{"formula": "ZrNi5B2", "sg": "Immm", "xc": "DFT-r2SCAN", "distance between the nearest nickel and boron atoms [Å]": 2.01, "distance between the nearest zirconium and boron atoms [Å]": 2.65}
{"formula": "K2ReI4Cl2", "sg": "C2/m", "xc": "r2SCAN+rVV10", "distance between the nearest rhenium and chlorine atoms [Å]": 2.36, "distance between the nearest rhenium and iodine atoms [Å]": 2.74, "distance between the nearest potassium and chlorine atoms [Å]": 3.20}
{"formula": "rhombohedral Rb4Y3PaS8", "sg": "#166", "xc": "r2SCAN+rVV10", "distance between the nearest yttrium and sulfur atoms [Å]": 2.77, "distance between the nearest protactinium and sulfur atoms [Å]": 2.78, "distance between the nearest rubidium and sulfur atoms [Å]": 3.29}
{"formula": "hexagonal AuSb", "sg": "#194", "xc": "DFT-r2SCAN", "shortest Au–Au bond length [Å]": 2.80, "distance between the nearest gold and antimony atoms [Å]": 2.91}